| crystal | symmetry | case | functional | remark | result | experiment |
|---|---|---|---|---|---|---|
| yttrium pyrogermanate | C2/m, no. 12 | - | r2SCAN | - | Pugh ratio (K/G) 2.64; longitudinal sound velocity vL 6.53 km s⁻¹; transverse acoustic velocity 3.28 km s⁻¹; average sound speed v_avg 3.68 km s⁻¹; ΘD 453 K; κL,min 1.2 W/m-K | - |
| Ca2Pt2P | C2/c | - | r2SCAN | - | real part ε1 of the complex permittivity for 633 nm light 3.4; imaginary part of the dielectric function at 633 nm 10 | - |
| L12 CrPt3 | - | under biaxial strain of +0.75% in the (110) plane | r2SCAN | - | net spin moment 0.76 μB per atom | unstrained CrPt3 (Cu3Au type, Pm-3m): saturation moment per atom 0.545 μB (0 K, ordered state) |
| alpha-cadmium diphosphide | - | C atom occupying a P lattice site, 4a site at (0.01, 0.73, 0.15) | r²SCAN with HSE06 band edges | - | ZPL of the conduction-band-to-defect transition (initial charge state 0) 1.54 eV; structural relaxation energy after a defect of charge 0 captures an electron 0.21 eV; average vibrational quantum for electron capture by a centre of charge 0 46 meV; Huang–Rhys factor (lower bound) for electron capture in the 0 charge state 4.6; classical energy barrier to non-radiative electron capture by the defect in charge state 0 2.06 eV; emission peak energy for radiative electron capture in charge state 0 1.33 eV | - |
| CaIn2As2 | R-3m, no. 166 | - | r²SCAN+rVV10 | - | bulk modulus B 55 GPa | - |
| NiCu2Pt | P4/mmm, no. 123 | - | r2SCAN | without LO-TO splitting | highest Γ-point phonon frequency 250 1/cm | - |
| calcite-type ScBO3 | R-3c | interstitial Sc | r²SCAN with HSE06 band edges | - | zero-phonon transition energy for hole capture by the q = +2 defect 4.34 eV; relaxation energy E_rel (hole capture, initial charge +2) 1.09 eV; mean phonon energy of the q → q + 1 hole-capture transition with q = +2 76 meV; lower limit of the Huang-Rhys parameter for hole capture at q = +2 14.3; ΔEb (classical, nonradiative hole capture, q = +2) 2.42 eV; vertical emission energy for radiative hole capture by the +2 state 3.25 eV | - |
| GeSO | Cm | - | rVV10 | - | V/N 16.1 Å³ per atom | - |
| Ni2AsSe2 | - | sheet | r²SCAN+D3(BJ) | - | near-Fermi-level density of states (DOS, window half-width ≈ 0.2 eV) 0.451 states/eV per atom | - |
| hexagonal La2O3 | P-3m1 | Al on La's site next to N on O's site | HSE06 | - | μ_spin(q = +4) 1 μ_B; μ_spin(q = +2) 1 μ_B; μ_spin(q = -1) 0 μ_B | - |
| Rb3SbF6 | R3, no. 146 | - | HSE06+BSE | - | binding energy of the lowest Q = 0 exciton 1.891 eV; lowest bright exciton energy 3.815 eV; real part of the complex refractive index at 589 nm with excitonic effects 1.649 | - |
| MgIr5Ga4 | P4/mmm, no. 123 | - | r2SCAN | - | iridium 5d occupation number per atom 8.2; EF-referenced center of mass of the occupied Ir 5d partial DOS -3.28 eV; gallium 4s occupation number per atom 1.0; EF-referenced center of mass of the occupied Ga 4s partial DOS -8.50 eV; gallium 4p occupation number per atom 2.2; EF-referenced center of mass of the occupied Ga 4p partial DOS -5.29 eV | - |
| C7H14ClNO6 | P-1, no. 2 | - | r²SCAN+rVV10 | - | elastic constant C11 21.4 GPa; elastic constant C12 15.2 GPa; elastic constant C13 11.3 GPa; elastic constant C22 25.3 GPa; elastic constant C23 8.0 GPa; elastic constant C33 23.4 GPa | - |
| LuY3O6 | C2, no. 5 | - | r2SCAN | - | Lu-projected mean phonon frequency 140 1/cm; Y-projected mean phonon frequency 200 1/cm; O-projected mean phonon frequency 408 1/cm | - |
| 3R-tantalum diselenide(01-18) slab | R3m, no. 160 | - | r²SCAN+D4 | - | specific surface energy 0.55 J m-2 | - |
| LaZnAsO | R-3m | - | r2SCAN | - | bulk modulus B 90 GPa | - |